First-principles data

With r²SCAN shifted to the HSE06 gap, we obtain for ordered NbRuSb0.5As0.5 (Pm) a calculated absorption onset relative to the band gap of 1.10 eV, an E_onset (direct absorption, α = 10/μm) of 2.30 eV, a linear absorption coefficient (direct transitions, 589 nm) of 1.4 per μm and a η_max of an ideal 0.5 μm thick solar cell (direct transitions only) of 9.4 %.
With r²SCAN shifted to the HSE06 gap, we obtain for CaNbF6 (C2) a calculated absorption onset relative to the band gap of 0.05 eV, an E_onset (direct absorption, α = 10/μm) of 8.06 eV, a linear absorption coefficient (direct transitions, 589 nm) of 0.00 per μm and a η_max of an ideal 0.5 μm thick solar cell (direct transitions only) of 4.3 %.
Calculations on N2S3Cl2 (P21) with r²SCAN+rVV10 shifted to the HSE06 gap yield a calculated absorption onset relative to the band gap of 0.31 eV, an E_onset (direct absorption, α = 10/μm) of 2.67 eV, a linear absorption coefficient (direct transitions, 589 nm) of 0.00 per μm and a η_max of an ideal 0.5 μm thick solar cell (direct transitions only) of 8.9 %.
Calculations on ordered Mg0.5Cd0.5Te (P3m1) with r²SCAN shifted to the HSE06 gap with spin–orbit coupling yield a calculated absorption onset relative to the band gap of 0.17 eV, an E_onset (direct absorption, α = 10/μm) of 2.57 eV, a linear absorption coefficient (direct transitions, 589 nm) of 2.7 per μm and a η_max of an ideal 0.5 μm thick solar cell (direct transitions only) of 24.5 %.
Calculations on AgPSe4 (C2/c) with r²SCAN+rVV10 shifted to the HSE06 gap yield a calculated absorption onset relative to the band gap of 0.57 eV, an E_onset (direct absorption, α = 10/μm) of 2.53 eV, a linear absorption coefficient (direct transitions, 589 nm) of 3.3 per μm and a η_max of an ideal 0.5 μm thick solar cell (direct transitions only) of 20.7 %.
With r²SCAN+rVV10 shifted to the HSE06 gap, we obtain for Ca5Sb2P (Pnma) a calculated absorption onset relative to the band gap of 0.21 eV, an E_onset (direct absorption, α = 10/μm) of 1.44 eV, a linear absorption coefficient (direct transitions, 589 nm) of 9.1 per μm and a η_max of an ideal 0.5 μm thick solar cell (direct transitions only) of 19.4 %.
Calculations on NaPuVBr6 (P-31c) with r²SCAN+U+rVV10 shifted to the HSE06 gap yield a calculated absorption onset relative to the band gap of 0.11 eV, an E_onset (direct absorption, α = 10/μm) of 5.09 eV, a linear absorption coefficient (direct transitions, 589 nm) of 0.00 per μm and a η_max of an ideal 0.5 μm thick solar cell (direct transitions only) of 5.4 %.
Calculations on CsMnP (P4/nmm) with r²SCAN+rVV10 shifted to the HSE06 gap yield a calculated absorption onset relative to the band gap of 0.05 eV, an E_onset (direct absorption, α = 10/μm) of 2.33 eV, a linear absorption coefficient (direct transitions, 589 nm) of 4.8 per μm and a η_max of an ideal 0.5 μm thick solar cell (direct transitions only) of 29.4 %.
Calculations on PdV2O6 (C2/m) with r²SCAN shifted to the HSE06 gap yield a calculated absorption onset relative to the band gap of 0.18 eV, an E_onset (direct absorption, α = 10/μm) of 1.93 eV, a linear absorption coefficient (direct transitions, 589 nm) of 8.4 per μm and a η_max of an ideal 0.5 μm thick solar cell (direct transitions only) of 23.8 %.
Calculations on Ra2Ca2P2O (I4/mmm) with r²SCAN+rVV10 shifted to the HSE06 gap yield a calculated absorption onset relative to the band gap of 0.03 eV, an E_onset (direct absorption, α = 10/μm) of 2.80 eV, a linear absorption coefficient (direct transitions, 589 nm) of 4.0 per μm and a η_max of an ideal 0.5 μm thick solar cell (direct transitions only) of 31.2 %.
Calculations on Nd2GeCl2 (P-3m1) with r²SCAN+rVV10 shifted to the HSE06 gap (remark: 4f levels left out) yield a calculated absorption onset relative to the band gap of 0.38 eV, an E_onset (direct absorption, α = 10/μm) of 0.88 eV and a η_max of an ideal 0.5 μm thick solar cell (direct transitions only) of 8.0 %.
Calculations on Na2CeP2 (P-3m1) with r²SCAN shifted to the HSE06 gap yield a calculated absorption onset relative to the band gap of 0.41 eV, an E_onset (direct absorption, α = 10/μm) of 1.89 eV, a linear absorption coefficient (direct transitions, 589 nm) of 28 per μm and a η_max of an ideal 0.5 μm thick solar cell (direct transitions only) of 19.6 %.
With r²SCAN shifted to the HSE06 gap, we obtain for Nb2Pd3Se8 (Pbam) a calculated absorption onset relative to the band gap of 0.07 eV, an E_onset (direct absorption, α = 10/μm) of 1.46 eV, a linear absorption coefficient (direct transitions, 589 nm) of 36 per μm and a η_max of an ideal 0.5 μm thick solar cell (direct transitions only) of 28.9 %.